Calculations on NiTaSi (space group #62) with r2SCAN yield a volume of the unit cell (12 atoms) of 158.9 Å³.
With PBEsol, we obtain for Li2Sr2PBi (space group P-6m2) a volume of the unit cell (6 atoms) of 151.1 Å³ and a volume per atom of 25.19 Å³.
Calculations on Mn8Al9Si7 (space group P4mm) with r2SCAN yield a volume of the unit cell of 292.1 Å³, a number of formula units Z of 1 and a volume per atom of 12.17 Å³.
With PBE+U, we obtain for Tl2Cr3TaO8 (space group R-3m) a volume of the unit cell (hexagonal axes, Z = 3) of 589.3 Å³.
Calculations on Mg2Ge3 (space group Pnnm) with PET-OMat-S (machine-learned potential) yield a volume of the unit cell of 212.5 Å³, a number of formula units Z of 2 and a volume per atom of 21.25 Å³.
With r2SCAN+D3(BJ), we obtain for ZnSr3Hg4O8 (space group #166) a volume of the unit cell (hexagonal axes) of 865.3 Å³, a number of formula units Z of 3 and a volume per atom of 18.03 Å³.
With MS2, we obtain for D03 Fe3Si a volume of the unit cell (Z = 4) of 170.7 Å³ and a volume per atom of 10.67 Å³.
With EAM (force field), we obtain for CoNi3Ag2 (space group P3m1) a volume of the unit cell of 80.25 Å³ and a number of atoms in the cell of 6.
Calculations on Sr3Mn2MoO9 (space group P63/mmc) with PBE+U yield a volume of the unit cell (30 atoms) of 389.4 Å³.
Calculations on NaKPH (space group #156) with AM05 yield a volume of the unit cell (Z = 1) of 92.20 Å³.
Calculations on Ga3InP4 (space group #115) with GFN1-xTB (tight binding) yield a volume of the unit cell of 185.2 Å³ and a number of formula units Z of 1.
With r2SCAN, we obtain for CdCu2SiTe3S (space group #8) a volume of the unit cell of 408.6 Å³ and a number of atoms in the cell of 16.